[r2SCAN+rVV10] 3R-MoSSe, 2D form, 1-layer: cleavage energy = 0.38 J m⁻²
[MACE-MPA-0+D3(BJ) (machine-learned potential)] WSSe in Imm2, sheet, 1 layer: cleavage energy = 0.54 J m⁻²
[PBE+D3(BJ)] In2SeS in P-3m1, sheet, 2 layers: cleavage energy = 0.31 J m⁻²
[rev-vdW-DF2] trigonal PtSeTe in P3m1, 2D form, 1-layer (remark: doubtful): cleavage energy = 0.54 J m⁻²
[DFT-LDA] CdCl2-type cobalt chloride, 2D form, 5-layer slab: cleavage energy = 0.24 J m⁻²
[r2SCAN+D3(BJ)] monoclinic ordered Si1.5Ge0.5CO2 in C2, 2D form, 2-layer slab: cleavage energy = 0.47 J m⁻²
[PBE+D3(BJ)] 1T-tin diselenide, 2D form, 2-layer slab: cleavage energy = 0.37 J m⁻²
[PBE+D3(BJ)] H2CuSO5 in P-1, sheet, 2 layers (remark: doubtful): cleavage energy = 0.80 J m⁻²
[PBE+D3(BJ)] BiAlS3 in P3m1, sheet, 3 layers: cleavage energy = 0.43 J m⁻²
[PBE+D3(BJ)] trigonal ordered GaTe0.5Se0.5 in P-3m1, 2D form, 3-layer slab: cleavage energy = 0.31 J m⁻²
[PET-OMat-S+D3(BJ) (machine-learned potential)] Janus SnSSe in P3m1, 2D form, 3-layer slab: cleavage energy = 0.36 J m⁻²
[rev-vdW-DF2] alpha-molybdenum trichloride, 2D form, 2-layer slab: cleavage energy = 0.23 J m⁻²
[optB88-vdW] 2H-tin disulfide, 2D form, 4-layer slab: cleavage energy = 0.39 J m⁻²
[PET-OMat-S+D3(BJ) (machine-learned potential)] FeOCl-type hafnium nitride chloride, 2D form, 1-layer: cleavage energy = 0.25 J m⁻²
[PBE+D3(BJ)] 6R-tantalum disulfide, 2D form, 2-layer slab: cleavage energy = 0.66 J m⁻²
[PET-OMAD-S+D3(BJ) (machine-learned potential)] 3R-gallium selenide, 2D form, 1-layer: cleavage energy = 0.48 J m⁻²
[PET-OMAD-S+D3(BJ) (machine-learned potential)] WMoS4 in Pmma, sheet, 2 layers: cleavage energy = 0.93 J m⁻²
[rev-vdW-DF2] graphite (carbon) in P6_3/mmc, 2D form, 3-layer slab: cleavage energy = 0.39 J m⁻²
[PBE+D3(BJ)] monoclinic ordered Hf0.8Ti0.2S2 in C2/m, 2D form, 1-layer: cleavage energy = 0.42 J m⁻²
[rev-vdW-DF2] orthorhombic SiP in Cmc21, sheet, 2 layers: cleavage energy = 0.33 J m⁻²
[r2SCAN+D3(BJ)] monoclinic germanium arsenide, 2D form, 1-layer: cleavage energy = 0.36 J m⁻²
[PBE+D3(BJ)] hexagonal ordered In0.5Ga0.5Se in P6_3mc, 2D form, 1-layer: cleavage energy = 0.30 J m⁻²
[PBE+D3(BJ)] monoclinic Ta2PdS3Se3 in Cm, 2D form, 1-layer: cleavage energy = 0.52 J m⁻²
[MACE-MPA-0+D3(BJ) (machine-learned potential)] rhombohedral ordered GaSe0.5S0.5 in R3m, 2D form, 2-layer slab: cleavage energy = 0.31 J m⁻²